DFT results

* Cs4Np3O10 (No. 139), 237Np nuclear gamma resonance (NGR) spectrum: r2SCAN meta-GGA average isomer shift relative to NpAl2 -39 mm/s